Cr4AgZnTe5Se3 (Cm, no. 8)
functional: PET-OMat-S (machine-learned potential)
unit-cell volume: 694.5 Å³
number of atoms in the cell: 28

Hf5CrN6 (C2/m, no. 12)
functional: PET-OMat-S (machine-learned potential)
remark: not the ground state
unit-cell volume: 269.8 Å³
number of formula units Z: 2

ZrZn5 (F-43m)
functional: r2SCAN
unit-cell volume: 376.1 Å³
number of formula units Z: 4

YGa2Ge2 (P-3m1)
functional: MACE-MPA-0 (machine-learned potential)
unit-cell volume (5 atoms): 107.0 Å³

TmNiB4 (Pbam, no. 55)
functional: r2SCAN
unit-cell volume: 223.7 Å³
number of formula units Z: 4
volume per atom: 9.320 Å³

TlSrI3 (Cmcm, no. 63)
functional: r2SCAN+rVV10
unit-cell volume: 842.2 Å³
number of atoms in the cell: 20

FeCo4Pd (P3m1, no. 156)
functional: PBEsol
unit-cell volume: 68.12 Å³
number of formula units Z: 1

Pb2CdI6 (P-31m, no. 162)
functional: rev-vdW-DF2
unit-cell volume (Z = 1): 365.9 Å³

layered perovskite K2SrTa2O7
functional: r2SCAN
unit-cell volume (Z = 2): 344.6 Å³

rock-salt lanthanum monoantimonide
functional: HSE06
unit-cell volume (Z = 4): 278.8 Å³

NiAgAl2 (C2/m, no. 12)
functional: PBE
unit-cell volume (Z = 2): 117.2 Å³

sinoite (disilicon dinitride oxide)
functional: r2SCAN
unit-cell volume: 237.4 Å³
number of formula units Z: 4

LaZn2SbAs (P4/nmm)
functional: r2SCAN
unit-cell volume (10 atoms): 227.5 Å³

AsClF4 (P1, no. 1)
functional: r2SCAN+rVV10
unit-cell volume (6 atoms): 107.3 Å³

PbSi3C (C2/m, no. 12)
functional: LDA
unit-cell volume (20 atoms): 348.7 Å³

TaW4Ti3 (Cmmm, no. 65)
functional: PBEsol
unit-cell volume (16 atoms): 255.8 Å³